DFT results

Calculations on NaCaVO4 (Cmcm) with r2SCAN (on a learned potential's structures, which DFT didn't relax again where its forces were small, with any size correction from that potential's own relaxations) (remark: here with no correction for the supercell's size) yield a migration energy E$_{m}$ of Cu_i along the easiest route of 0.641 eV.